First-principles data

1. USb2 in Pa-3: GGA-PBEsol (remark: another spin order may be lower) net magnetic moment 2.00 μB per formula unit
2. PoO₂ (polonium dioxide) in #225: r²SCAN net magnetic moment 0.00 μB per formula unit
3. SrCu2O2 in I41/amd: r²SCAN+rVV10 net magnetic moment 0.00 μB per formula unit
4. rock-salt europium(II) selenide in #225: vdW-DF3-opt2 net magnetic moment 7.0 μB per formula unit
5. CaIn₂Mg in #225: GGA-PBEsol net magnetic moment 0.00 μB per formula unit
6. Ag₃Cu₆Rh in #6: GGA-PBEsol net magnetic moment 0.19 μB per formula unit
7. Br₂HfK₄Te₃ in #63: r²SCAN+rVV10 net magnetic moment 0.00 μB per formula unit
8. La₄N₄OSr in #87: HSE net magnetic moment 0.00 μB per formula unit